crystal & symmetry & theory & result \\
\hline
CsRhPb$_{4}$ & I4/mcm & DFT (PBE) & unit cell volume (24 atoms) 856.8 Å³ \\
ordered LiCd$_{0.5}$Zn$_{0.5}$P & R3m & r2SCAN meta-GGA & cell volume V (hexagonal axes) 309.1 Å³; number of atoms in the cell 18; volume per atom 17.17 Å³ \\
Nd$_{2}$WO$_{6}$ & P2$_{1}$2$_{1}$2$_{1}$ & r²SCAN+U & unit-cell volume 513.0 Å³; number of atoms in the cell 36 \\
CaCo$_{4}$As$_{3}$ & P4/mmm & DFT (PBE) & unit-cell volume 122.1 Å³; number of atoms in the cell 8; volume per atom 15.26 Å³ \\